Simulation summary

LiAlS2 (lithium aluminum sulfide) (space group #166); PET-MAD-S 1.6 (machine-learned potential); min. optical phonon freq. at Γ (imag. as negative): -140.4 cm⁻¹
Y5Si3 (yttrium silicide) (space group #140); DFT-r2SCAN; average QTAIM atomic volume of Y: 18.8 Å^3; average QTAIM atomic volume of Si: 33.1 Å^3
TiRh2Pd intermetallic (space group #123); DFT-r2SCAN; ΔH_f: -0.63 eV atom⁻¹
Ca8AuSb5 (calcium gold antimonide) (space group #82); r²SCAN+rVV10; shear modulus: 23.6 GPa; Young's modulus: 59.6 GPa; Poisson ratio (ν): 0.26; density: 4.52 g/cc; bulk modulus of elasticity: 41.7 GPa; A_U: 0.39